compound	space group	functional	self-consistent r2SCAN magnetocrystalline anisotropy constant K [MJ/m³]	E$_{MCA}$ per magnetic atom (self-consistent r2SCAN+SOC) [meV]
Co$_{2}$GaAl intermetallic	P4/mmm, #123	r²SCAN with spin-orbit coupling, self-consistent	-0.15	-0.022